First-principles data

Calculations on As2 Au3 Ba6 Sb1 (Immm) with PET-OMat-S (machine-learned potential) yield a unit cell volume (Z = 2) of 812.4 Å³.
Calculations on rock-salt TiC (Fm-3m) with GFN1-xTB (tight binding) yield a unit cell volume of 78.39 Å³ and a number of formula units Z of 4.
Calculations on Cu2Zn2Ge (P-3m1) with DFT (r2SCAN) yield a unit cell volume (5 atoms) of 72.20 Å³.
With DFT (PBEsol), we obtain for ordered AlAs0.5Sb0.5 (P4/nmm) a unit cell volume (8 atoms) of 163.3 Å³.
Calculations on Ti2NbN3 (C2/m) with SevenNet-0 (machine-learned potential) yield a unit cell volume of 121.6 Å³ and a number of formula units Z of 2.
Calculations on Sc2 Tl1 (P6_3/mmc) with PET-MAD-S 1.6 (machine-learned potential) yield a unit cell volume (6 atoms) of 138.9 Å³.
With optB88-vdW, we obtain for SrZnGa2O5 (C2) a unit cell volume (Z = 2) of 236.3 Å³.
Calculations on defect chalcopyrite manganese gallium selenide with DFT (r2SCAN) yield a unit cell volume of 352.5 Å³ and a number of atoms in the cell of 14.
Calculations on ThMn12-type LaFe12 with DFT (r2SCAN) yield a unit cell volume (26 atoms) of 355.9 Å³.
Calculations on Pb2CaSbBr2Cl (P4/mmm) with HISS yield a unit cell volume of 238.3 Å³ and a number of atoms in the cell of 7.
With r2SCAN+rVV10, we obtain for In1 Se5 Y3 (P2_1/m) a unit cell volume (Z = 2) of 506.3 Å³ and a volume per atom of 28.13 Å³.
With PET-OMat-S (machine-learned potential), we obtain for Ca2 Ge1 Te4 (P2_1/m) a unit cell volume (Z = 2) of 464.4 Å³ and a volume per atom of 33.17 Å³.